Calculations on Cs2AuAs (Cmcm) (+1.5% biaxial strain in the (001) plane) with r2SCAN yield a longest Au–X distance (X = first-shell neighbor) of 2.505 Å and an out-of-plane strain normal to (001) of -1.508 %.